Nb3In (P4/mmm) by DFT-HSE06 -> unit cell volume 74.76 Å³, number of formula units Z 1, volume per atom 18.69 Å³
SrPbTi2O6 (I4mm) by DFT-r2SCAN -> unit cell volume 246.2 Å³, number of atoms in the cell 20
Nb14CoB30 (P6/mmm) by DFT-r2SCAN -> unit cell volume (Z = 1) 412.2 Å³
Y4HfZrZn6 (C2/m) by SevenNet-l3i5 (machine-learned potential) -> unit cell volume 511.5 Å³, number of formula units Z 2
PdNiSi2 (Pmn2_1) by PET-OMAD-S (machine-learned potential) -> unit cell volume (Z = 2) 106.2 Å³
C7H3F2Sb (P2_1/m) by r2SCAN+D3(BJ) -> unit cell volume (26 atoms) 339.3 Å³
Mn2Fe3Co3 (Pmmm) by DFT-r2SCAN -> unit cell volume (Z = 1) 94.48 Å³
NbMoTe3 (P21/m) by PET-MAD-S 1.6 (machine-learned potential) -> unit cell volume 245.7 Å³, number of atoms in the cell 10
Ni5Pt6 (R-3m) by DFT-r2SCAN -> unit cell volume (hexagonal axes, Z = 3) 448.8 Å³
Pt5NiSnSi2 (I-4m2) by DFT-r2SCAN -> unit cell volume (Z = 2) 293.4 Å³
NbPdSi (P6_3/mmc) by DFT-PBEsol -> unit cell volume (Z = 2) 89.61 Å³
Pt3Cu2 (R-3m) by DFT-r2SCAN -> unit cell volume (hexagonal axes, Z = 3) 209.6 Å³